First-principles data

Calculations on the Fe-Co-Ir compound Fe2Co5Ir (I4/mmm) with r²SCAN yield a log moment slope with log volume of 0.45 and a hydrostatic bulk modulus of 216 GPa.